According to PBEsol, Ta4NbVN6 (P-6) has a unit cell volume of 130.9 Å³, a number of atoms in the cell of 12 and a volume per atom of 10.90 Å³.

According to PBEsol, In2SnGeGa2Se6 (Amm2) has a cell volume (24 atoms) of 552.4 Å³ and a volume per atom of 23.02 Å³.

At the r²SCAN level, NiSe (F-43m) shows a unit cell volume of 147.5 Å³ and a number of atoms in the cell of 8.

According to PET-OMat-S (machine-learned potential), KCuH₃ (Pm3̄m, no. 221) has a cell volume of 51.64 Å³ and a number of formula units Z of 1.

According to r²SCAN, Sc₆CP₂ (P2₁/c, no. 14) has a volume of the unit cell of 335.9 Å³ and a number of formula units Z of 2.

According to PBEsol, Zr3PtNiMnAl3 (P-6) has a cell volume (9 atoms) of 145.4 Å³ and a volume per atom of 16.15 Å³.

At the MACE-MPA-0 (machine-learned potential) level, Heusler ScCu₂In shows a unit cell volume (Z = 4) of 266.9 Å³.

According to PBEsol, CsZrI₃ (P6₃/mmc, no. 194) has a volume of the unit cell (10 atoms) of 379.4 Å³.

At the LDA level, ZrGaAl₂ (I4/mmm, no. 139) shows a unit cell volume of 134.4 Å³ and a number of atoms in the cell of 8.

At the PBEsol level, InAlAsSb (P3m1) shows a cell volume V of 114.4 Å³ and a number of formula units Z of 1.

According to r²SCAN, FeAl₂Ge (Pna2₁, no. 33) has a cell volume (Z = 4) of 231.4 Å³.

At the r²SCAN level, Ba₅Sn (P4/mmm, no. 123) shows a unit cell volume (Z = 1) of 342.2 Å³.

According to optB86b-vdW, trilithium tantalate (Li₃TaO₄) (I4̄2m, no. 121) has a cell volume V of 183.9 Å³ and a number of atoms in the cell of 16.

At the LDA level, copper silver sulfide (AgCuS) (Cmcm, no. 63) (remark: doubtful: it relaxed to a cell whose proportions differ from the given one's by over 8%) shows a volume of the conventional unit cell of 196.7 Å³ and a number of formula units Z of 4.

At the PBEsol level, BeGaAlSe4 (I-4) shows a unit cell volume (14 atoms) of 307.4 Å³ and a volume per atom of 21.96 Å³.

According to rVV10, Al2ZrN2 (R-3m) has a conventional cell volume (hexagonal axes, Z = 3) of 179.7 Å³.